Computed values

We ran r2SCAN on Y3PdAl3Sn2 intermetallic [P-62m, #189] and found that its tin 5s occupation number per atom is 1.2, its occupied Sn 5s band center relative to the Fermi level is -8.19 eV, its tin 5p occupation number per atom is 3.0 and its occupied Sn 5p band center relative to the Fermi level is -2.96 eV.
We ran r2SCAN on Zr3V2Ga6 intermetallic [Pmmn, #59] and found that its zirconium 4d occupation number per atom is 3.1, its occupied Zr 4d band center relative to the Fermi level is -2.05 eV, its vanadium 3d occupation number per atom is 3.9, its occupied V 3d band center relative to the Fermi level is -1.44 eV, its gallium 4s occupation number per atom is 1.1 and its occupied Ga 4s band center relative to the Fermi level is -6.60 eV.